According to r²SCAN, Y2AsS in R-3m has a unit cell volume (hexagonal axes, 12 atoms) of 275.2 Å³ and a volume per atom of 22.93 Å³. According to MACE-MPA-0 (machine-learned potential), ZrSiO4 in P2 has a unit cell volume (18 atoms) of 310.4 Å³. At the LDA level, Rb3KH4 in Cmmm shows a unit cell volume of 359.1 Å³ and a number of formula units Z of 2. According to GGA-PBEsol, PbZnSeTe in R3m has a unit cell volume (hexagonal axes, 12 atoms) of 304.4 Å³. According to r²SCAN, InSb-I has a unit cell volume of 281.8 Å³ and a number of formula units Z of 4. According to r²SCAN, La2CoRhN in P4/mmm has a unit cell volume (Z = 1) of 97.00 Å³ and a volume per atom of 19.40 Å³. According to MS0, antiperovskite Sr3SnO has a unit cell volume (5 atoms) of 137.8 Å³. At the GGA-PBE level, Cs4AuInSn3 in Cc shows a unit cell volume (36 atoms) of 1625 Å³. At the r2SCAN+SOC level, ordered InP0.5Sb0.5 in P-4m2 shows a unit cell volume of 97.26 Å³ and a number of atoms in the cell of 4. According to PBE+D3(BJ), demicheleite-(Br) (BiSBr) has a unit cell volume of 321.3 Å³ and a number of atoms in the cell of 12. According to GGA-PBEsol, NiCuSe2S2 in P2/m has a unit cell volume (6 atoms) of 99.95 Å³. At the LDA level, MgCdTe2 in P4/mmm shows a unit cell volume of 105.4 Å³, a number of formula units Z of 1 and a volume per atom of 26.35 Å³. At the SevenNet-l3i5 (machine-learned potential) level, MnZn2Al6 in P-62c shows a unit cell volume of 271.9 Å³ and a number of atoms in the cell of 18. At the r²SCAN level, ErMgF5 in P2_1/m shows a unit cell volume (Z = 2) of 203.3 Å³. At the r2SCAN+U level, trirutile-type Li2MoF6 shows a unit cell volume of 199.1 Å³ and a number of atoms in the cell of 18. According to vdW-DF2, Bi2O3 in R3m (remark: doubtful: it relaxed to a cell whose proportions differ from the given one's by over 8%) has a unit cell volume (hexagonal axes, Z = 3) of 325.6 Å³.